r2SCAN+rVV10 gives Ag1 I4 Sb1 (space group Imma, #74) a magnetic moment per atom of 0.00 μB/atom.
PBE gives Os1 Ta1 (space group P4/nmm, #129) a magnetic moment per atom of 0.00 μB/atom.
r²SCAN predicts that Fe1 Li4 O5 (space group P-1, #2) has a magnetic moment per atom of 0.00 μB/atom.
PBE predicts that Cd1 Pt3 (space group Cmmm, #65) has a magnetic moment per atom of 0.00 μB/atom.
r2SCAN+rVV10 gives MnO(OH)·H2O (space group P2_1, #4) a magnetic moment per atom of 0.00 μB/atom.
r2SCAN+rVV10 predicts that NaCl-type ThS has a magnetic moment per atom of 0.00 μB/atom.
rev-vdW-DF2 gives I1 Zr1 (space group P4/nmm, #129) a magnetic moment per atom of 0.00 μB/atom.
vdW-DF3-opt2 gives K1 Na1 Rb1 (space group P4/nmm, #129) a magnetic moment per atom of 0.00 μB/atom.
BEEF-vdW predicts that AuCu3-type YPt3 has a magnetic moment per atom of 0.00 μB/atom.
r2SCAN+rVV10 predicts that Ac2 Ra1 S3 Te3 (space group C2/m, #12) has a magnetic moment per atom of 0.00 μB/atom.
r²SCAN gives Na2MnIrO6 (space group P21/c) a magnetic moment per atom of 0.00 μB/atom.
HSE06 gives Cr1 Mn1 Rb1 Se2 (space group I-4m2, #119) a magnetic moment per atom of 0.00 μB/atom.